Calculated properties

Li2CaMgBrCl5 (space group #1) by r²SCAN => conventional cell volume (Z = 1) 223.8 Å³, volume per atom 22.38 Å³
InBAl8As6Sb4 (space group #6) by PET-OMAD-S (machine-learned potential) => conventional cell volume 493.1 Å³, number of formula units Z 1
KAg3Cl4 (space group Pm-3m) by PBEsol => conventional cell volume (8 atoms) 176.9 Å³
WO2 (space group #62) by r²SCAN => conventional cell volume 130.9 Å³, number of atoms in the cell 12